1. Ba2ZnCuP2 (space group P-6m2, No. 187): PET-OMat-S (machine-learned potential) unit cell volume (Z = 1) 147.1 Å³, volume per atom 24.52 Å³
2. Mg2Pd5Ag (space group I4/mmm, No. 139): r²SCAN unit cell volume 248.0 Å³, number of atoms in the cell 16, volume per atom 15.50 Å³
3. BaMg6Zn4 (space group P-6m2, No. 187): r2SCAN+SOC unit cell volume (11 atoms) 239.9 Å³
4. iridium monoboride (space group P-6m2, No. 187): PBEsol unit cell volume 21.28 Å³, number of atoms in the cell 2
5. Mo3CB2 (space group Amm2, No. 38): optB88-vdW unit cell volume (24 atoms) 266.0 Å³
6. Hg2Ge2PAs3 (space group P1): SevenNet-l3i5 (machine-learned potential) volume of the conventional unit cell 412.1 Å³, number of formula units Z 2, volume per atom 25.76 Å³
7. Cd7MgSe8 (space group P3m1, No. 156): PET-OMat-S (machine-learned potential) unit cell volume (16 atoms) 472.4 Å³
8. Pt7Cu2 (space group P-31m, No. 162): HSEsol volume of the unit cell 127.4 Å³, number of formula units Z 1